We ran DFT-PBEsol on InGaTe3 in P21/c and found that its cell volume (Z = 4) is 658.5 Å³.
When AsCuTe2 in R3m, No. 160 is calculated with hybrid DFT (HSE06), the cell volume (hexagonal axes) is 313.8 Å³ and the number of formula units Z is 3.
When Si9Sn in R3m, No. 160 is calculated with PET-MAD-S 1.6 (machine-learned potential), the cell volume (hexagonal axes) is 643.6 Å³ and the number of atoms in the cell is 30.
When CaMgRb2Sb2 in P-4m2, No. 115 is calculated with revTPSS, the cell volume (6 atoms) is 225.7 Å³.